Formula	Space group	Functional	Result
Ti$_3$VTe$_6$	#148	HISS	unit-cell volume (hexagonal axes, 30 atoms) 824.1 Å³
ScInGa$_2$O$_6$	#44	DFT (r2SCAN)	unit-cell volume (40 atoms) 450.8 Å³
BaPr$_2$Zn$_4$S$_8$	#10	DFT (r2SCAN)	unit-cell volume 380.7 Å³; number of atoms in the cell 15; volume per atom 25.38 Å³
rock-salt SnP	Fm-3m	PBE+D3(BJ)	unit-cell volume (8 atoms) 167.8 Å³
Sc3Cu2	P4/mmm	PET-OMat-S (machine-learned potential)	unit-cell volume 187.1 Å³; number of formula units Z 2; volume per atom 18.71 Å³
LuIn$_3$C$_3$	#194	hybrid DFT (HSE06)	unit-cell volume 222.4 Å³; number of formula units Z 2; volume per atom 15.89 Å³
YbBe$_2$As$_2$	#164	DFT (r2SCAN)	unit-cell volume 86.05 Å³; number of formula units Z 1
GaAsS₄	I4̄	DFT (LDA)	unit-cell volume (12 atoms) 261.6 Å³
CBr$_4$	#36	HSE06+D3	unit-cell volume 693.3 Å³; number of formula units Z 4; volume per atom 34.67 Å³
ZrWN$_2$	#174	PET-MAD-S 1.6 (machine-learned potential)	unit-cell volume 141.2 Å³; number of formula units Z 3; volume per atom 11.77 Å³
C7H8Se	P21	rVV10	unit-cell volume 335.5 Å³; number of formula units Z 2; volume per atom 10.48 Å³
TiTa$_2$W$_3$	#164	SCAN+rVV10	unit-cell volume (6 atoms) 97.00 Å³; volume per atom 16.17 Å³
AuSbTe$_3$	#194	r2SCAN+rVV10	unit-cell volume (10 atoms) 310.9 Å³
LiCuInAlTe4	I-4	DFT (r2SCAN)	unit-cell volume 480.6 Å³; number of atoms in the cell 16
KAlF$_4$	#119	DFT (r2SCAN)	unit-cell volume (12 atoms) 181.6 Å³
CuAsSe	#62	PET-OMAD-S (machine-learned potential)	unit-cell volume 252.8 Å³; number of formula units Z 4